Computed values

- SnZnSr (space group P6_3/mmc): DFT-r2SCAN optical reflectivity R at 450 nm 38 %, optical reflectivity R at 550 nm 54 %, optical reflectivity R at 633 nm 57 %, optical reflectivity R at 650 nm 58 %
- Ba3ZrSn2O9 (space group P-3m1), at 300 K: DFT-r2SCAN ω at 50% κph accumulation (100 nm grains) 132 1/cm, ω at 90% κph accumulation (100 nm grains) 290 1/cm
- ZnCd7Te8 (space group F-43m): r2SCAN and r2SCAN+rVV10 maximum Pockels coefficient r_max 6.12 pm/V, (n³r)_max 127 pm/V, highest n³r normalized by the relative permittivity in the field direction 12.1 pm/V, refractive index n 2.749
- In2AuMg6 (space group P-62m): DFT-r2SCAN B0 51 GPa